## orthorhombic MoTa2O8 (Cmcm)
r2SCAN+rVV10 results
total spin moment: 0.00 μB per formula unit

## triclinic PdCd15Hg8Se16S8 (P1)
r2SCAN+rVV10 results
total spin moment: 0.00 μB per formula unit